In3Sr4Si in Pmm2 by r²SCAN -> C11 60.4 GPa, C12 26.0 GPa, C13 19.6 GPa, C22 48.0 GPa, C23 16.6 GPa, C33 64.1 GPa
NbTaSc2C4 in P2/m by r²SCAN -> C11 490 GPa, C12 116 GPa, C13 119 GPa, C22 492 GPa, C23 120 GPa, C33 460 GPa
Sc3LaTe6 in P21/m by r2SCAN+rVV10 -> C46 -2.5 GPa
Al2Zn in I4/mmm by r²SCAN -> C11 141 GPa, C12 71.9 GPa, C13 60.8 GPa, C33 149 GPa, C44 34.6 GPa, C66 33.3 GPa